Crystal; Space group; System; Theory; Remark; Result; experiment
C22H8F8; P-1; C vacancy, site 2i at 0.37 0.57 0.68, in the growth that favours it most; r²SCAN+rVV10 with HSE06 band edges; -; "formation energy with Fermi level at valence band top (charge 0) 0.88 eV; formation energy with Fermi level at valence band top (charge -1) 3.67 eV; formation energy with Fermi level at valence band top (charge -2) 7.09 eV"; -
tin monophosphide (SnP); P4/mmm; -; r²SCAN; -; "unscreened plasma energy of free electrons 5.25 eV; least unscreened plasma energy over polarisations 4.11 eV; lowest plasmon 16.08 eV; sunlight absorbed by an opaque piece 39 %; daylight through a 10 nm film 10 %; width of hyperbolic range 0.00 eV"; -
CuMn₂Se₄; Fd-3m; -; r²SCAN; -; "magnetisation 0.57 T; spin polarisation at Fermi level 97 %"; -
C₁₂H₁₇N₃O₂S; P-1; -; r²SCAN+rVV10; -; "energy above hull 190 meV/atom; cohesive energy 4.61 eV/atom; density 1.40 g/cm³"; -
Mg3Ag12In; P4/mmm; -; r²SCAN; -; "plasma frequency 7.64 eV; rms Fermi velocity 12.0 ×10⁵ m/s; resistivity times mean free path 10.5 ×10⁻¹⁶ Ω m²; lowest plasma frequency 7.17 eV; highest plasma frequency 7.87 eV; resistivity times mean free path along best axis 9.90 ×10⁻¹⁶ Ω m²"; -
zirconium silicon telluride (ZrSiTe); P4/nmm; sheet, 1L; r²SCAN+D3(BJ); -; cleavage energy 0.51 J/m2; -
NaLi₃Si₄O₁₀; C2/m; -; r²SCAN+rVV10; -; "mean surface energy of the equilibrium shape 0.73 J/m²; share of the equilibrium shape on its main form of face 58 %; flatness of the equilibrium shape 2.83; elongation of the equilibrium shape 1; formation energy of a 5 nm particle -2.720 eV per atom"; -
film of fcc Au(111) on cubic GaP(111)B; -; -; r²SCAN+rVV10 with HSE06 band edges; this method failed a lab check: a barrier's change between two metals on one substrate; "electron barrier 1.41 eV; hole barrier 0.800 eV"; Au on GaP: Schottky barrier for electrons 1.3 eV (n-type, contact without grown oxide), Schottky barrier for holes 0.94 eV (Fermi level above valence maximum at interface, from Schottky barrier data)
GeSeS; Pmm2; absolute temperature 300 K; r²SCAN+rVV10; -; "lattice thermal conductivity 17 W/(m K); isotopically pure lattice thermal conductivity 18 W/(m K); lattice thermal conductivity in 100 nm grains 11 W/(m K); lattice thermal diffusivity 11 mm²/s; isochoric heat capacity 1.56 MJ/(m³ K); heat capacity weighted anharmonic linewidth percent of frequency 0.90"; -
GePS; Pnna; -; HSE06; -; calculated band gap 2.49 eV; -
film of Zr₀.₆Si₀.₄O₁.₂₂N₀.₅₂ on GaN; -; -; r²SCAN with hybrid band edges; "a learned potential made the glass; this method failed a lab check: barrier for electrons"; electron barrier 1.458 eV; -
Zn₂Sn₂Sb₃P; C2; absolute temperature 600 K; r²SCAN+rVV10; -; "cubic forces at classical thermal displacements percent of harmonic 26; four phonon percent of heat carrying phonons scattering 21; tunnelling percent of conductivity 2"; -
Sc₄PdNi₂Cu; R-3m; -; HSE06; -; lowest optical phonon at the zone centre (negative if imaginary) 67.49 cm⁻¹; -
Ta2Pd9Au; P4/mmm; -; r²SCAN; -; "colour CIELAB (L*) 83; colour CIELAB (a*) 0.00; colour CIELAB (b*) 2; colour CIELAB (C*) 2"; -
Bi₃B₅O₁₂; Pnma; interstitial hydrogen; r²SCAN+rVV10 with HSE06 band edges; -; "transition level above valence band (+1/-1) 3.10 eV; transition level below conduction band (+1/-1) 1.60 eV"; -
Y₆As₃P₂Se; C2/m; -; r²SCAN; -; "width of hyperbolic range 0.00 eV; mean interband ε2 from 800 to 2500 nm 0.44"; -